First-principles data

Na₂LiInAs₂ (Ibam, no. 72) | r2SCAN+rVV10 | theoretical band gap: 1.01 eV
GeBrF (P2₁/c, no. 14) | DD-RSH-CAM with spin-orbit coupling | theoretical band gap: 5.19 eV
CsLuC₂O₆ (C2/c, no. 15), -1% [100] uniaxial strain | HSE06@PBE | theoretical band gap: 6.54 eV
bismuth selenoiodide (Cmc2₁, no. 36) | HSE06 | theoretical band gap: 2.06 eV [experiment: BiSeI (SbSI type, Pnma): band gap 1.32 eV]
PbHg2SeS2 (C2) | HSE06+D3 | theoretical band gap: 1.73 eV
Cs₃As₂Cl₉ (P3̄m1, no. 164) | HSE06 | theoretical band gap: 3.21 eV
NH3Br (Cm) | HSE06 | theoretical band gap: 4.72 eV
rhombohedral germanium telluride, +2% (0001) biaxial strain, out-of-plane dimension fixed | rSCAN | theoretical band gap: 0.73 eV [experiment: unstrained GeTe (R3m): optical gap 0.8 eV (crystalline, approximate absorption edge, probably Burstein-shifted above the true gap)]